Simulation summary

compound; measured; functional; remark; result
InxGa1−xAs (x = 0.8125)/Al0.625Ga0.375As0.375Sb0.625 heterojunction on a (001) In0.75Al0.25As substrate; -; HSE06 + spin-orbit coupling; -; "conduction-band offset (Al0.625Ga0.375As0.375Sb0.625 minus In0.8125Ga0.1875As) 1.18 eV; valence-band offset (In0.8125Ga0.1875As minus Al0.625Ga0.375As0.375Sb0.625) -0.155 eV; calculated band gap E_g of In0.8125Ga0.1875As 0.406 eV; calculated band gap E_g of Al0.625Ga0.375As0.375Sb0.625 1.43 eV"
Zn0.3125Mg0.6875S0.625Se0.375/GaAs0.25P0.625Sb0.125 on Ge(110); -; HSE06 + spin-orbit coupling; this method failed a lab check: barrier for electrons; conduction-band offset (GaAs0.25P0.625Sb0.125 minus Zn0.3125Mg0.6875S0.625Se0.375) -0.094 eV
GaSb/AlAs1−xSbx (x = 0.9375) heterojunction on a (001) InP0.8125Sb0.1875 substrate; -; HSE06 + spin-orbit coupling; -; "conduction-band offset (AlAs0.0625Sb0.9375 minus GaSb) 0.162 eV; valence-band offset (GaSb minus AlAs0.0625Sb0.9375) 0.506 eV; calculated band gap E_g of GaSb 0.669 eV; calculated band gap E_g of AlAs0.0625Sb0.9375 1.337 eV"
InxGa1−xAs (x = 0.875)/Al0.6875Ga0.3125As0.25Sb0.75 heterojunction on a (001) In0.375Al0.625As substrate; -; HSE06 + spin-orbit coupling; -; "conduction-band offset (Al0.6875Ga0.3125As0.25Sb0.75 minus In0.875Ga0.125As) 1.04 eV; valence-band offset (In0.875Ga0.125As minus Al0.6875Ga0.3125As0.25Sb0.75) -0.303 eV; calculated band gap E_g of In0.875Ga0.125As 0.376 eV; calculated band gap E_g of Al0.6875Ga0.3125As0.25Sb0.75 1.11 eV"
Hg0.3125Cd0.6875S/CdS0.9375Te0.0625 on Hg0.3125Cd0.6875S(001); -; HSE06 + spin-orbit coupling; -; "conduction-band offset (CdS0.9375Te0.0625 minus Hg0.3125Cd0.6875S) 0.393 eV; valence-band offset (Hg0.3125Cd0.6875S minus CdS0.9375Te0.0625) -0.086 eV; calculated band gap E_g of Hg0.3125Cd0.6875S 1.480 eV; calculated band gap E_g of CdS0.9375Te0.0625 1.787 eV"
Sr0.5Pb0.5TiO3/SrGeO3 on SrGeO3(001); -; a dielectric-dependent hybrid + spin-orbit coupling; this method failed a lab check: barrier for electrons; conduction-band offset (SrGeO3 minus Sr0.5Pb0.5TiO3) -1.116 eV
Al0.0625Ga0.9375As/In0.4375Ga0.5625P on GaAs(001); -; HSE06 + spin-orbit coupling; -; "conduction-band offset (In0.4375Ga0.5625P minus Al0.0625Ga0.9375As) 0.153 eV; valence-band offset (Al0.0625Ga0.9375As minus In0.4375Ga0.5625P) 0.429 eV; calculated band gap E_g of Al0.0625Ga0.9375As 1.37 eV; calculated band gap E_g of In0.4375Ga0.5625P 1.95 eV"
MgxZn1−xO (x = 0.125)/ZnO heterojunction on a (0001) ZnO substrate; -; HSE06 + spin-orbit coupling; -; "conduction-band offset (ZnO minus Mg0.125Zn0.875O) -0.178 eV; calculated band gap E_g of Mg0.125Zn0.875O 2.743 eV; calculated band gap E_g of ZnO 2.472 eV"
In0.25Ga0.75As0.25P0.75/GaAs heterojunction on a (001) GaAs substrate; -; HSE06 + spin-orbit coupling; -; "conduction-band offset (GaAs minus In0.25Ga0.75As0.25P0.75) -0.183 eV; valence-band offset (In0.25Ga0.75As0.25P0.75 minus GaAs) -0.269 eV; calculated band gap E_g of In0.25Ga0.75As0.25P0.75 1.757 eV; calculated band gap E_g of GaAs 1.304 eV"
GaAs/AlAs heterojunction on a (001) GaAs substrate; "the interface of AlAs with GaAs: valence band offset 0.4 eV (GaAs's edge is the higher, GaAs-AlAs sequence; reverse sequence differs); the interface of GaAs with AlAs: conduction band offset 0.29 eV (AlAs's edge is the higher, 300 K)"; HSE06 + spin-orbit coupling; -; "conduction-band offset (AlAs minus GaAs) 0.080 eV; valence-band offset (GaAs minus AlAs) 0.587 eV; calculated band gap E_g of GaAs 1.304 eV; calculated band gap E_g of AlAs 1.971 eV"
ZnTe/Zn0.5Cd0.3125Mg0.1875Te on Zn0.5Cd0.3125Mg0.1875Te(001); -; HSE06 + spin-orbit coupling; -; "conduction-band offset (Zn0.5Cd0.3125Mg0.1875Te minus ZnTe) -0.106 eV; valence-band offset (ZnTe minus Zn0.5Cd0.3125Mg0.1875Te) 0.235 eV; calculated band gap E_g of ZnTe 1.73 eV; calculated band gap E_g of Zn0.5Cd0.3125Mg0.1875Te 1.86 eV"
Ge1−xSnx (x = 0.0625)/Si1−xGex (x = 0.40625) heterojunction on a (001) Si0.5Ge0.5 substrate; -; HSE06 + spin-orbit coupling; -; "conduction-band offset (Si0.59375Ge0.40625 minus Ge0.9375Sn0.0625) -0.267 eV; valence-band offset (Ge0.9375Sn0.0625 minus Si0.59375Ge0.40625) 0.712 eV; calculated band gap E_g of Ge0.9375Sn0.0625 0.479 eV; calculated band gap E_g of Si0.59375Ge0.40625 0.924 eV"
ZnxCd1−xSe (x = 0.1875)/Hg0.625Cd0.1875Mg0.1875S0.875Se0.125 heterojunction on a (001) InP substrate; -; HSE06 + spin-orbit coupling; -; "conduction-band offset (Hg0.625Cd0.1875Mg0.1875S0.875Se0.125 minus Zn0.1875Cd0.8125Se) -0.487 eV; valence-band offset (Zn0.1875Cd0.8125Se minus Hg0.625Cd0.1875Mg0.1875S0.875Se0.125) 0.253 eV; calculated band gap E_g of Zn0.1875Cd0.8125Se 1.46 eV; calculated band gap E_g of Hg0.625Cd0.1875Mg0.1875S0.875Se0.125 1.22 eV"
GaAs1−xPx (x = 0.1875)/MgS1−xSex (x = 0.1875) heterojunction on a (110) Ge substrate; -; HSE06 + spin-orbit coupling; this method failed a lab check: barrier for electrons; conduction-band offset (MgS0.8125Se0.1875 minus GaAs0.8125P0.1875) 0.399 eV
GaAs/InxAl1−xP (x = 0.5) heterojunction on a (001) GaAs substrate; the interface of GaAs with In0.5Al0.5P: conduction band offset 0.31 eV (In0.5Al0.5P's edge is the higher), valence band offset 0.62 eV (GaAs's edge is the higher); HSE06 + spin-orbit coupling; -; "conduction-band offset (In0.5Al0.5P minus GaAs) 0.136 eV; valence-band offset (GaAs minus In0.5Al0.5P) 0.759 eV; calculated band gap E_g of GaAs 1.304 eV; calculated band gap E_g of In0.5Al0.5P 2.199 eV"
β-(InxGa1−x)2O3 (x = 0.25)/β-Ga2O3 heterojunction on a (001) β-Al0.5In0.5GaO3 substrate; -; a dielectric-dependent hybrid + spin-orbit coupling; -; "conduction-band offset (β-Ga2O3 minus β-In0.5Ga1.5O3) 0.196 eV; calculated band gap E_g of β-In0.5Ga1.5O3 4.52 eV; calculated band gap E_g of β-Ga2O3 4.70 eV"
Si0.9375Ge0.0625/Si0.71875Ge0.28125 on Si0.75Ge0.25(001); -; HSE06 + spin-orbit coupling; -; "conduction-band offset (Si0.71875Ge0.28125 minus Si0.9375Ge0.0625) 0.183 eV; valence-band offset (Si0.9375Ge0.0625 minus Si0.71875Ge0.28125) -0.145 eV; calculated band gap E_g of Si0.9375Ge0.0625 0.978 eV; calculated band gap E_g of Si0.71875Ge0.28125 1.016 eV"
InxGa1−xP (x = 0.625)/AlAs1−xPx (x = 0.125) heterojunction on a (110) GaAs substrate; -; HSE06 + spin-orbit coupling; -; "conduction-band offset (AlAs0.875P0.125 minus In0.625Ga0.375P) 0.018 eV; valence-band offset (In0.625Ga0.375P minus AlAs0.875P0.125) 0.209 eV; calculated band gap E_g of In0.625Ga0.375P 1.761 eV; calculated band gap E_g of AlAs0.875P0.125 1.987 eV"
Ba0.5Pb0.5Sn0.25Ti0.75O3/BaxPb1−xSnO3 (x = 0.5) heterojunction on a (001) NdScO3 substrate; -; a dielectric-dependent hybrid + spin-orbit coupling; this method failed a lab check: barrier for electrons; conduction-band offset (Ba0.5Pb0.5SnO3 minus Ba0.5Pb0.5Sn0.25Ti0.75O3) -0.093 eV
MgSe/ZnSe1−xTex (x = 0.125) heterojunction on a (001) InP substrate; -; HSE06 + spin-orbit coupling; -; "conduction-band offset (ZnSe0.875Te0.125 minus MgSe) -0.488 eV; valence-band offset (MgSe minus ZnSe0.875Te0.125) -1.168 eV; calculated band gap E_g of MgSe 3.524 eV; calculated band gap E_g of ZnSe0.875Te0.125 1.868 eV"
ZnxCd1−xSe (x = 0.4375)/CdxMg1−xSe (x = 0.25) heterojunction on a (001) Zn0.375Cd0.625Se substrate; -; HSE06 + spin-orbit coupling; -; "conduction-band offset (Cd0.25Mg0.75Se minus Zn0.4375Cd0.5625Se) 0.621 eV; valence-band offset (Zn0.4375Cd0.5625Se minus Cd0.25Mg0.75Se) 0.571 eV; calculated band gap E_g of Zn0.4375Cd0.5625Se 1.67 eV; calculated band gap E_g of Cd0.25Mg0.75Se 2.86 eV"
Si1−xGex (x = 0.53125)/Si1−xGex (x = 0.84375) heterojunction on a (001) Si0.25Ge0.75 substrate; -; HSE06 + spin-orbit coupling; -; "conduction-band offset (Si0.15625Ge0.84375 minus Si0.46875Ge0.53125) 0.296 eV; valence-band offset (Si0.46875Ge0.53125 minus Si0.15625Ge0.84375) -0.233 eV; calculated band gap E_g of Si0.46875Ge0.53125 0.836 eV; calculated band gap E_g of Si0.15625Ge0.84375 0.899 eV"
HgxMg1−xSe (x = 0.6875)/CdSe1−xTex (x = 0.25) heterojunction on a (110) GaSb substrate; -; HSE06 + spin-orbit coupling; -; "conduction-band offset (CdSe0.75Te0.25 minus Hg0.6875Mg0.3125Se) 0.604 eV; valence-band offset (Hg0.6875Mg0.3125Se minus CdSe0.75Te0.25) -0.150 eV; calculated band gap E_g of Hg0.6875Mg0.3125Se 0.703 eV; calculated band gap E_g of CdSe0.75Te0.25 1.158 eV"
InxGa1−xAs (x = 0.25)/GaAs1−xSbx (x = 0.0625) heterojunction on a (001) GaAs substrate; -; HSE06 + spin-orbit coupling; -; "conduction-band offset (GaAs0.9375Sb0.0625 minus In0.25Ga0.75As) 0.183 eV; valence-band offset (In0.25Ga0.75As minus GaAs0.9375Sb0.0625) 0.000511 eV; calculated band gap E_g of In0.25Ga0.75As 0.950 eV; calculated band gap E_g of GaAs0.9375Sb0.0625 1.13 eV"